Calculated properties

Within r2SCAN + SOC, Cs2RbV3F12 (P-1) is found to have a magnetization due to electron spin of 0.23 T.
PtCrGeO6 (P42nm) was studied in r2SCAN + SOC, where its magnetization due to electron spin equals 0.26 T.